DFT-PBE run on InBN2 (R3m) finished: cell volume V (hexagonal axes, 12 atoms) = 129.2 Å³
DFT-r2SCAN run on BaMg2Sn2 (P4/nmm) finished: cell volume = 292.5 Å³, number of formula units Z = 2
r2SCAN+rVV10 run on monoclinic Cu2CdI2Br2 (P2, no. 3) finished: unit cell volume (Z = 1) = 205.8 Å³, volume per atom = 29.40 Å³
DFT-r2SCAN run on tetragonal Ni4Pd3 (I4/mmm, no. 139) finished: cell volume = 175.5 Å³, number of atoms in the cell = 14